Simulation summary

Crystal, Symmetry, Method, Result
orthorhombic TaNbP₂, No. 25, DFT-PBEsol, cell volume 124.0 Å³; number of formula units Z 2
hexagonal ScSe, No. 194, PET-MAD-S 1.6 (machine-learned potential), cell volume 162.7 Å³; number of formula units Z 4; volume per atom 20.33 Å³
Ca2Bi, I4/mmm, DFT (LDA), cell volume (Z = 4) 368.1 Å³; volume per atom 30.67 Å³
trigonal In₂S, No. 164, DFT-PBEsol, cell volume (Z = 1) 72.69 Å³
rhombohedral Mg₄HgS₂Se₃, No. 160, DFT-r2SCAN, cell volume (hexagonal axes) 763.0 Å³; number of formula units Z 3
orthorhombic ScAgIn, No. 38, PET-OMat-S (machine-learned potential), cell volume 127.6 Å³; number of formula units Z 2
monoclinic InAlS₃, No. 8, CHGNet 0.3.0+D3(BJ) (machine-learned potential), cell volume 203.1 Å³; number of atoms in the cell 10; volume per atom 20.31 Å³
tetragonal Ag₂YInTe₄, No. 82, revPBE, cell volume (16 atoms) 597.4 Å³